formula & symmetry & case & theory & remark & result & experiment \\
\hline
cubic Ni$_{2}$As & #225 & - & AM05 & - & frequency of the lowest Γ-point optical mode (negative values denote imaginary frequencies) 206.3 1/cm & - \\
rhombohedral Ag$_{2}$SnCdCl$_{6}$ & #146 & - & HSE & - & frequency of the lowest Γ-point optical mode (negative values denote imaginary frequencies) 30.08 1/cm & - \\
orthorhombic Cs$_{2}$CaMgAg$_{2}$S$_{4}$ & #21 & - & SevenNet-0+D3(BJ) (machine-learned potential) & - & frequency of the lowest Γ-point optical mode (negative values denote imaginary frequencies) 27.54 1/cm & - \\
rhombohedral ordered Mg$_{0.5}$Zn$_{0.5}$S$_{0.5}$Se$_{0.5}$ & #160 & - & GGA-PBEsol & - & frequency of the lowest Γ-point optical mode (negative values denote imaginary frequencies) 66.58 1/cm & - \\
hexagonal Ti$_{2}$AlN & #194 & +1% (0001) biaxial strain & r²SCAN & - & frequency of the lowest Γ-point optical mode (negative values denote imaginary frequencies) 108.3 1/cm & - \\
monoclinic Nb$_{2}$S$_{5}$ & #12 & - & MACE-MPA-0 (machine-learned potential) & doubtful: it relaxed to a cell whose proportions differ from the given one's by over 8% & frequency of the lowest Γ-point optical mode (negative values denote imaginary frequencies) -77.44 1/cm & - \\
orthorhombic TaMo$_{2}$ & #63 & - & r²SCAN & - & frequency of the lowest Γ-point optical mode (negative values denote imaginary frequencies) 118.2 1/cm & - \\
tetragonal Ti$_{3}$MoCuNi & #139 & +2% (110) biaxial strain & EAM (force field) & doubtful: it relaxed to a cell whose proportions differ from the given one's by over 8% & frequency of the lowest Γ-point optical mode (negative values denote imaginary frequencies) 73.17 1/cm & - \\
WOBr3 & C2/m & +2% uniaxial strain along [100], other dimensions held & r2SCAN+rVV10 & - & frequency of the lowest Γ-point optical mode (negative values denote imaginary frequencies) 31.11 1/cm & - \\
tetragonal ordered Mg$_{0.5}$Cd$_{0.25}$Zn$_{0.25}$O & #121 & - & AM05 & - & frequency of the lowest Γ-point optical mode (negative values denote imaginary frequencies) 124.9 1/cm & - \\
D022 TaPd$_{3}$ & - & ε_[100] = +2.4%, uniaxial & PET-MAD-S 1.6 (machine-learned potential) & - & frequency of the lowest Γ-point optical mode (negative values denote imaginary frequencies) 112.8 1/cm & - \\
Cs2Rb2OAt2 & I4/mmm & - & r²SCAN & - & frequency of the lowest Γ-point optical mode (negative values denote imaginary frequencies) 27.12 1/cm; orientationally averaged electronic relative permittivity ε$_{r}$,∞ 3.030; long-wavelength refractive index n$_{∞}$ averaged over polarisation directions 1.741 & - \\
Nb2In & I4/mmm & - & PBEsol+SOC & - & frequency of the lowest Γ-point optical mode (negative values denote imaginary frequencies) 157.7 1/cm & - \\
Ga3AlAsSb3 & Cm & - & MACE-MPA-0 (machine-learned potential) & - & frequency of the lowest Γ-point optical mode (negative values denote imaginary frequencies) 49.87 1/cm & - \\
orthorhombic Sc$_{2}$Se$_{3}$ & #62 & +1.5% (001) biaxial strain & HSE & - & frequency of the lowest Γ-point optical mode (negative values denote imaginary frequencies) 57.04 1/cm & - \\
cassiterite (SnO$_{2}$) & - & +1.2% (110) biaxial strain & r²SCAN & - & frequency of the lowest Γ-point optical mode (negative values denote imaginary frequencies) 131.8 1/cm; lattice thermal conductivity (κ$_{xx}$ + κ$_{yy}$ + κ$_{zz}$)/3 at 300 K 39.48 W/m·K; lattice contribution to the thermal conductivity normal to the c axis at 300 K 33.86 W/m·K; lattice thermal conductivity κ$_{L}$ along c at 300 K 50.71 W/m·K; orientation-averaged phonon thermal conductivity at 300 K for isotopically pure material 41.48 W/m·K & unstrained SnO2 (P42/mnm): thermal conductivity = 0.302 W/(cm K) (ceramic, 310.5 K, 98 wt% SnO2, bulk density 6.56 g/cm3); unstrained SnO2 (rutile, P42/mnm): thermal conductivity = 55 W/(m K) (in the basal plane); unstrained SnO2 (tetragonal, P42/mnm): thermal conductivity = 51.4 W/(m K) (single crystal, along c, 298 K, laser flash) \\
monoclinic ordered Hg$_{0.5}$Zn$_{0.5}$Se$_{0.75}$Te$_{0.25}$ & #8 & +2.4% biaxial strain in (001), no Poisson relaxation & Stillinger-Weber (force field) & - & frequency of the lowest Γ-point optical mode (negative values denote imaginary frequencies) 56.12 1/cm & - \\
trigonal TiPtS$_{2}$Se$_{2}$ & #164 & - & rVV10 & - & frequency of the lowest Γ-point optical mode (negative values denote imaginary frequencies) 33.62 1/cm & - \\
tetragonal BaSnN$_{2}$ & #122 & - & PET-OMAD-S (machine-learned potential) & - & frequency of the lowest Γ-point optical mode (negative values denote imaginary frequencies) 97.47 1/cm & - \\
tetragonal RbCuO & #139 & - & r²SCAN & - & frequency of the lowest Γ-point optical mode (negative values denote imaginary frequencies) 49.02 1/cm; orientationally averaged electronic relative permittivity ε$_{r}$,∞ 3.594; long-wavelength refractive index n$_{∞}$ averaged over polarisation directions 1.896 & - \\
VTiCN & P4/nmm & - & GGA-PBEsol & - & frequency of the lowest Γ-point optical mode (negative values denote imaginary frequencies) 191.5 1/cm; phonon-induced electrical resistivity parallel to the basal plane at 300 K 28.00 μΩ·cm; 300 K lattice-scattering resistivity along c 54.49 μΩ·cm; electron-phonon coupling parameter 0.986; conduction-electron mean free path at 300 K 2.340 nm & - \\
B8 BaO & - & - & MACE-MPA-0 (machine-learned potential) & - & frequency of the lowest Γ-point optical mode (negative values denote imaginary frequencies) 77.68 1/cm & - \\
tetragonal CHN & #107 & external pressure of 4.5 GPa & PET-OMAD-S+D3(BJ) (machine-learned potential) & - & frequency of the lowest Γ-point optical mode (negative values denote imaginary frequencies) 296.6 1/cm & - \\
monoclinic BeCdZnTe$_{2}$Se & #5 & - & GGA-PBEsol & - & frequency of the lowest Γ-point optical mode (negative values denote imaginary frequencies) 43.42 1/cm & - \\